[r²SCAN with HSE06 band edges] Mg3P2 (Ia-3), interstitial H, in the growth that favours it most: formation energy with Fermi level in mid gap = 1.20 eV
[r²SCAN with HSE06 band edges] AgZn3GaS5 (P1), Ga vacancy, site 1a at 0.01 0.19 0.6, in the growth that favours it most (remark: further charges may be stable): formation energy with Fermi level in mid gap = 1.94 eV
[r²SCAN+rVV10 with HSE06 band edges] BaCuScTe2Se (Cmcm), Se vacancy, in the growth that favours it most (remark: further charges may be stable): formation energy with Fermi level in mid gap = 2.47 eV
[r²SCAN with HSE06 band edges] cubic Fe2TiSi (Fm-3m), point defect V_Si, in the growth that favours it most (remark: further charges may be stable): formation energy with Fermi level in mid gap = 3.62 eV
[r²SCAN with HSE06 band edges] orthorhombic Ba2Nb2O7 (Cmc2_1), point defect H_i, in the growth that favours it most: formation energy with Fermi level in mid gap = -0.14 eV
[r²SCAN with HSE06 band edges] rhombohedral CdGaPS (R3m), point defect Si_Ga, in the growth that favours it most: formation energy with Fermi level in mid gap = 0.02 eV
[r²SCAN+rVV10 with HSE06 band edges] orthorhombic TlAgTe (Pnma), point defect Pb_Tl, in the growth that favours it most: formation energy with Fermi level in mid gap = 0.69 eV
[r²SCAN with HSE06 band edges] hexagonal AgCoO2 (silver cobaltite) (P6_3/mmc), point defect Cd_Ag, site 2a at 0 0 0, in the growth that favours it most (remark: further charges may be stable): formation energy with Fermi level in mid gap = 0.80 eV
[r²SCAN with HSE06 band edges] Cu2P7 (C2/m), interstitial H, in the growth that favours it most (remark: further charges may be stable): formation energy with Fermi level in mid gap = 1.44 eV
[r²SCAN with HSE06 band edges] triclinic Ca4P6O19 (P-1), point defect N_O, site 2i at 0.39 0.73 0.72, in the growth that favours it most: formation energy with Fermi level in mid gap = 0.35 eV
[r²SCAN+rVV10 with HSE06 band edges] BaCa5Te6 (C2/m), interstitial Te, in the growth that favours it most: formation energy with Fermi level in mid gap = 1.80 eV
[r²SCAN+rVV10 with HSE06 band edges] rhombohedral germanium(II) telluride, point defect Si_Te, in the growth that favours it most (remark: further charges may be stable): formation energy with Fermi level in mid gap = 0.98 eV
[r²SCAN with HSE06 band edges] orthorhombic MgSeO4 (magnesium selenate) (Cmcm), point defect N_O, site 8g at 0.25 0.47 0.25, in equilibrium with the phases into which the crystal would decompose (remark: further charges may be stable): formation energy with Fermi level in mid gap = 5.06 eV
[r²SCAN with HSE06 band edges] monoclinic KSi2P3 (C2/c), point defect Ge_P, site 8f at 0.13 0.19 0.32, in the growth that favours it most: formation energy with Fermi level in mid gap = 1.18 eV
[r²SCAN with HSE06 band edges] orthorhombic Sr2ZnS3 (Pnma), point defect V_S, site 4c at 0.37 0.25 0.57, in the growth that favours it most (remark: further charges may be stable): formation energy with Fermi level in mid gap = 1.45 eV
[r²SCAN+rVV10 with HSE06 band edges] 1T-stannic sulfide, point defect S_i, in the growth that favours it most: formation energy with Fermi level in mid gap = 1.38 eV
[r²SCAN with HSE06 band edges] monoclinic LiAgBi2S4 (P2/m), point defect V_S, site 2m at 0.24 0 0.75, in the growth that favours it most (remark: further charges may be stable): formation energy with Fermi level in mid gap = 1.28 eV
[r²SCAN with HSE06 band edges] chalcopyrite cadmium germanium diphosphide, point defect V_P, in the growth that favours it most: formation energy with Fermi level in mid gap = 1.59 eV
[r²SCAN with HSE06 band edges] tetragonal BaLa2PtO5 (P4/mbm), point defect N_O, site 8k at 0.36 0.86 0.25, in the growth that favours it most: formation energy with Fermi level in mid gap = 2.61 eV
[r²SCAN with HSE06 band edges] monoclinic K6Si2O7 (P2_1/c), point defect V_Si, in the growth that favours it most: formation energy with Fermi level in mid gap = 2.97 eV
[r²SCAN with HSE06 band edges] rhombohedral ZnAl10O16 (R3m), point defect Zn_i, in the growth that favours it most (remark: further charges may be stable): formation energy with Fermi level in mid gap = 0.03 eV
[r²SCAN with HSE06 band edges] trigonal Rb2TbYO4 (P-3m1), point defect Mg_Tb, in the growth that favours it most: formation energy with Fermi level in mid gap = 0.45 eV
[r²SCAN with HSE06 band edges] orthorhombic Ca3AsN, point defect Li_Ca, site 8d at 0.22 0.02 0.72, in the growth that favours it most: formation energy with Fermi level in mid gap = 0.40 eV
[r²SCAN with HSE06 band edges] monoclinic Cu2CdGeSe2S2 (C2), point defect Li_Cd, in the growth that favours it most: formation energy with Fermi level in mid gap = 0.13 eV